DFT results

compound & space group & system & experimental value & theory & result \\
\hline
ordered TiSi$_{0.5}$Ge$_{0.5}$O$_4$ & I$\bar{4}$m2 & keeping the Zr$_2$SiGeO$_8$ lattice & - & HSE & onset of strong absorption (10 per μm) 4.058 eV; reflectance at 589 nm 14.55 %; refractive index at 589 nm 2.233; extinction coefficient at 589 nm 0.000; refractive index at 193 nm 2.101; extinction coefficient at 193 nm 1.495 \\
ordered LaAl$_{0.5}$Ga$_{0.5}$O$_3$ & R$\bar{3}$ & - & - & r²SCAN & onset of strong absorption (10 per μm) 5.369 eV; reflectance at 589 nm 13.11 %; refractive index at 589 nm 2.135; extinction coefficient at 589 nm 0.000; refractive index at 193 nm 2.544; extinction coefficient at 193 nm 0.982 \\
Cs3MoO8 & I-42m & - & - & HSE & onset of strong absorption (10 per μm) 5.819 eV; reflectance at 589 nm 7.554 %; refractive index at 589 nm 1.758; extinction coefficient at 589 nm 0.000; refractive index at 193 nm 1.986; extinction coefficient at 193 nm 0.318 \\
SnZnSi$_2$O$_6$ & R3 & keeping the SnZnGe$_2$O$_6$ lattice & - & r2SCAN+rVV10 & onset of strong absorption (10 per μm) 3.589 eV; reflectance at 589 nm 11.02 %; refractive index at 589 nm 1.994; extinction coefficient at 589 nm 0.000; refractive index at 193 nm 1.775; extinction coefficient at 193 nm 0.741 \\
GaCl$_3$ (gallium trichloride) & P$\bar{1}$ & 8 GPa & - & rev-vdW-DF2 & onset of strong absorption (10 per μm) 4.164 eV; reflectance at 589 nm 14.40 %; refractive index at 589 nm 2.223; extinction coefficient at 589 nm 0.000; refractive index at 193 nm 2.596; extinction coefficient at 193 nm 0.480 \\
ordered Ba$_{0.25}$Sr$_{0.75}$O$_2$ & Pmm2 & sheared by +3.38% between the [001] and [100] axes & - & TASK & onset of strong absorption (10 per μm) 7.733 eV; reflectance at 589 nm 5.284 %; refractive index at 589 nm 1.597; extinction coefficient at 589 nm 0.000; refractive index at 193 nm 1.742; extinction coefficient at 193 nm 0.008 \\
CaAg$_2$Se$_2$ (calcium silver selenide) & I4/mmm & - & - & r²SCAN & onset of strong absorption (10 per μm) 1.857 eV; reflectance at 589 nm 37.12 %; refractive index at 589 nm 3.780; extinction coefficient at 589 nm 1.095; refractive index at 193 nm 2.081; extinction coefficient at 193 nm 1.649 \\
AlGa7Ge4O20 & P2 & - & - & GGA-PBEsol & onset of strong absorption (10 per μm) 4.451 eV; reflectance at 589 nm 10.18 %; refractive index at 589 nm 1.937; extinction coefficient at 589 nm 0.000; refractive index at 193 nm 2.070; extinction coefficient at 193 nm 0.509 \\
SrMgAlNbO$_6$ & F$\bar{4}$3m & - & - & HSE & onset of strong absorption (10 per μm) 5.252 eV; reflectance at 589 nm 11.52 %; refractive index at 589 nm 2.027; extinction coefficient at 589 nm 0.000; refractive index at 193 nm 2.170; extinction coefficient at 193 nm 1.542 \\
Fr3NaBrCl3 & Amm2 & - & - & r²SCAN & onset of strong absorption (10 per μm) 5.758 eV; reflectance at 589 nm 6.224 %; refractive index at 589 nm 1.665; extinction coefficient at 589 nm 0.000; refractive index at 193 nm 1.998; extinction coefficient at 193 nm 0.301 \\
Sr2MgSe3 & Immm & - & - & LAK & onset of strong absorption (10 per μm) 3.864 eV; reflectance at 589 nm 16.40 %; refractive index at 589 nm 2.361; extinction coefficient at 589 nm 0.000; refractive index at 193 nm 2.562; extinction coefficient at 193 nm 1.613 \\
Ba$_2$AgLiTe$_2$F$_2$ & P$\bar{4}$m2 & sheared by +6.75% between the [001] and [100] axes & - & evGW@r2SCAN & onset of strong absorption (10 per μm) 4.279 eV; reflectance at 589 nm 14.91 %; refractive index at 589 nm 2.258; extinction coefficient at 589 nm 0.000; refractive index at 193 nm 2.311; extinction coefficient at 193 nm 1.931 \\
orthorhombic perovskite cadmium titanate & Pnma & under uniaxial strain of +1.6% in the [001] direction, other dimensions fixed & - & evGW0@r2SCAN & onset of strong absorption (10 per μm) 4.130 eV; reflectance at 589 nm 17.29 %; refractive index at 589 nm 2.423; extinction coefficient at 589 nm 0.000; refractive index at 193 nm 1.724; extinction coefficient at 193 nm 1.179 \\
RaPtCl$_6$ (radium platinum chloride) & R$\bar{3}$m & +1.5% (0001) biaxial strain & - & SG4 & onset of strong absorption (10 per μm) 2.414 eV; reflectance at 589 nm 21.07 %; refractive index at 589 nm 2.689; extinction coefficient at 589 nm 0.129; refractive index at 193 nm 1.784; extinction coefficient at 193 nm 0.319 \\
LaF$_3$ (lanthanum fluoride) & P6$_3$/mmc & - & LaF3 (P-3c1): refractive index 1.602 (at 546 nm) & TASK & onset of strong absorption (10 per μm) 8.171 eV; reflectance at 589 nm 4.910 %; refractive index at 589 nm 1.569; extinction coefficient at 589 nm 0.000; refractive index at 193 nm 1.695; extinction coefficient at 193 nm 0.000 \\
cubic antiperovskite Ca3GeO & Pm-3m & at 3 GPa & - & HSE & onset of strong absorption (10 per μm) 1.446 eV; reflectance at 589 nm 31.82 %; refractive index at 589 nm 3.223; extinction coefficient at 589 nm 1.037; refractive index at 193 nm 0.951; extinction coefficient at 193 nm 1.593 \\
FrKAlAgCl$_6$ & F$\bar{4}$3m & - & - & RS-DDH & onset of strong absorption (10 per μm) 7.349 eV; reflectance at 589 nm 6.947 %; refractive index at 589 nm 1.716; extinction coefficient at 589 nm 0.000; refractive index at 193 nm 1.962; extinction coefficient at 193 nm 0.098 \\
pyrochlore Lu$_2$Pt$_2$O$_7$ & - & - & - & r²SCAN & onset of strong absorption (10 per μm) 3.188 eV; reflectance at 589 nm 22.84 %; refractive index at 589 nm 2.831; extinction coefficient at 589 nm 0.000; refractive index at 193 nm 1.837 \\
SrPbTi$_6$O$_{14}$ (strontium lead titanium oxide) & Pm & - & - & evGW0@PBEsol & onset of strong absorption (10 per μm) 5.683 eV; reflectance at 589 nm 13.41 %; refractive index at 589 nm 2.156; extinction coefficient at 589 nm 0.000; refractive index at 193 nm 3.207; extinction coefficient at 193 nm 1.073 \\
chalcopyrite silver gallium sulfide & I$\bar{4}$2d & +3.6% (100) biaxial strain & unstrained AgGaS2 (chalcopyrite, I-42d): refractive index 2.4 & WC & onset of strong absorption (10 per μm) 2.317 eV; reflectance at 589 nm 26.76 %; refractive index at 589 nm 3.103; extinction coefficient at 589 nm 0.336; refractive index at 193 nm 2.232; extinction coefficient at 193 nm 1.895 \\
SnSeO$_5$ & C2/c & 3 GPa & - & HSE & onset of strong absorption (10 per μm) 5.330 eV; reflectance at 589 nm 8.416 %; refractive index at 589 nm 1.817; extinction coefficient at 589 nm 0.000; refractive index at 193 nm 2.002; extinction coefficient at 193 nm 0.423 \\
K$_2$HfBr$_5$I & I4mm & - & - & r2SCAN+rVV10 & onset of strong absorption (10 per μm) 3.370 eV; reflectance at 589 nm 12.29 %; refractive index at 589 nm 2.080; extinction coefficient at 589 nm 0.000; refractive index at 193 nm 2.036; extinction coefficient at 193 nm 0.551 \\
Ga2Al4Sb5P & P3m1 & - & - & MS1 & onset of strong absorption (10 per μm) 2.314 eV; reflectance at 589 nm 35.70 %; refractive index at 589 nm 3.941; extinction coefficient at 589 nm 0.319; refractive index at 193 nm 0.908; extinction coefficient at 193 nm 2.350 \\
Mg$_6$TiSe$_8$ (magnesium titanium selenide) & Fm$\bar{3}$m & - & - & GGA-PBEsol & onset of strong absorption (10 per μm) 1.064 eV; reflectance at 589 nm 27.88 %; refractive index at 589 nm 3.162; extinction coefficient at 589 nm 0.466; refractive index at 193 nm 2.096; extinction coefficient at 193 nm 2.028 \\